{"compound": "cubic perovskite NbBaO3", "system": "species: O2", "method": "r2SCAN", "−ΔE_rxn for O2 uptake [eV per molecule]": 7.95, "first-step O2 uptake by mass [%]": 1.4}